Computed values

Crystal & Space group & Method & Result \\
\hline
BeAg2HfTe3Se & P1 & PBE0 & conventional cell volume (Z = 1) 229.3 Å³ \\
Sr2BiScO6 & Fm-3m & r2SCANh & unit-cell volume (40 atoms) 554.8 Å³ \\
AgGeSiP3 & Cm & r²SCAN & unit cell volume (12 atoms) 241.2 Å³ \\
NbW2Pt3 & P4/mmm & vdW-DF3-opt2 & conventional cell volume (6 atoms) 93.51 Å³; volume per atom 15.59 Å³ \\